Simulation summary

## BiSe2 (bismuth diselenide) [C2/m, monoclinic], at a temperature of 300 K
r2SCAN+rVV10 results
cubic forces at classical thermal displacements percent of harmonic: 19
four phonon percent of heat carrying phonons scattering: 9
tunnelling percent of conductivity: 6

## Mo6WCo [C2/m, monoclinic]
HSE06 results
remark: not the ground state
magnetic moment: 0.28 μB/atom